DFT results

[MACE-MPA-0 (machine-learned potential)] Cd2Pb3S3Se2 (R-3m): volume = 25.6 Å³ per atom
[r2SCAN+rVV10] LuPo (Fm-3m): imaginary part of the interband dielectric function at 3 eV = 4.4, imaginary part of the interband dielectric function at 5 eV = 11